Calculated properties

CsSnSb (space group P63mc) by optPBE-vdW -> cell volume 258.1 Å³, number of formula units Z 2, volume per atom 43.01 Å³
GeW2O7 (space group P21) by r2SCAN+U+rVV10 -> cell volume 440.8 Å³, number of formula units Z 4
Ta6MoRh (space group Cmmm) by r²SCAN -> cell volume 271.8 Å³, number of formula units Z 2
PrNdSb (space group I4/mmm) by r²SCAN -> cell volume 377.4 Å³, number of formula units Z 4, volume per atom 31.45 Å³
Mg2Sn2SbP3 (space group C2) by r2SCAN+rVV10 -> cell volume 429.8 Å³, number of formula units Z 2
Be3CdZn2S6 (space group P3m1) by r²SCAN -> cell volume 213.7 Å³, number of atoms in the cell 12
TaNbAsP3 (space group P1) by SevenNet-0 (machine-learned potential) -> cell volume 100.3 Å³, number of formula units Z 1
CaTiIrAl (space group P4/nmm) by PET-OMAD-S (machine-learned potential) -> cell volume (8 atoms) 134.8 Å³
TiCrN2 (space group P3m1) by GGA-PBE -> cell volume 45.96 Å³, number of formula units Z 1
K2SrBr4 (space group Pbam) by r2SCAN+rVV10 -> cell volume 497.3 Å³, number of atoms in the cell 14
BaLa3Pd (space group Pm-3m) by AM05 -> cell volume 195.4 Å³, number of formula units Z 1
W2MoS5Se (space group Cm) by r2SCAN+D3(BJ) -> cell volume 331.3 Å³, number of formula units Z 2
cubic BaSnO3 (space group Pm-3m) by GGA-PBEsol -> cell volume (Z = 1) 70.70 Å³
wurtzite BP (space group P63mc) by GGA-PBEsol -> cell volume 46.20 Å³, number of formula units Z 2
Ho3PON4 (space group I4/mcm) by r²SCAN -> cell volume (Z = 4) 418.0 Å³
CuAu-ordered AlGaAs2 by GGA-PBEsol -> cell volume 91.99 Å³, number of formula units Z 1